compound	space group	method	remark	result
Pd2SnBi2	P21/m	r2SCAN+rVV10	-	cell volume V 1813 Å³; number of atoms in the cell 80
ordered InP0.75As0.25	Amm2	SevenNet-l3i5 (machine-learned potential)	-	cell volume V (16 atoms) 435.1 Å³
SrZn2	Cmmm	HSE06 hybrid DFT	doubtful: the cell's symmetry or starting geometry may have kept it from a lower structure	cell volume V (6 atoms) 156.4 Å³; volume per atom 26.06 Å³
GaIn3Se3Te	Pm	r2SCAN+D3(BJ)	-	cell volume V 239.5 Å³; number of formula units Z 1
ZnAl2S4	I-4	r2SCAN meta-GGA	-	cell volume V 291.0 Å³; number of atoms in the cell 14
Cl2OSi	P-1	r2SCAN+D4	-	cell volume V 366.4 Å³; number of formula units Z 4; volume per atom 22.90 Å³
HfMo2Si4Ti	Pm	PET-OMat-S (machine-learned potential)	-	cell volume V 120.9 Å³; number of formula units Z 1; volume per atom 15.11 Å³
Hf2LiN3	Cmcm	r2SCAN meta-GGA	-	cell volume V 322.6 Å³; number of atoms in the cell 24